hybrid DFT (HSE06) predicts that BaSr2AlO (space group P4/mmm) has a cell volume V (5 atoms) of 146.6 Å³ and a volume per atom of 29.32 Å³.
DFT (r2SCAN) predicts that ScMgZnGa (space group F-43m) has a volume of the conventional unit cell of 285.3 Å³ and a number of atoms in the cell of 16.
DFT (r2SCAN) predicts that Na5InSe4 (space group C2/c) has a conventional cell volume of 1130 Å³ and a number of formula units Z of 4.
r2SCAN+rVV10 gives Ag2MgGeSe4 (space group I-4) a unit-cell volume of 406.7 Å³ and a number of formula units Z of 2.